orthorhombic RbSe6Th2 (Immm) / r²SCAN+rVV10 / hyperbolic bandwidth 1.53 eV / metric chroma (C*) 10 / color coordinate L* 61 / a* 4 / colour coordinate b* 10 / lowest of the three principal plasma energies 0.12 eV
RbLiSi2O5 (P21/c) / DFT-r2SCAN / E_f -2.79 eV per atom
cubic H6Li2NaSr (Fm-3m) / DFT-r2SCAN / density 2.09 g/cm3 / atomization energy per atom 2.26 eV per atom / density of states at the Fermi level 0.206 per eV per atom
TeZn, external pressure of 1.5 GPa / GLLB-SC / computed lowest direct bandgap 2.268 eV [expt.: TeZn (cubic, F-43m) at ambient pressure: band gap 2.26 eV (300 K)]